[r2SCAN+rVV10] Fm-3m ThGe(100) on Fm-3m Ag(100): interfacial work of separation = 1.82 J m-2, minimum distance across the interface d_min = 2.53 Å, contact potential difference = -0.46 eV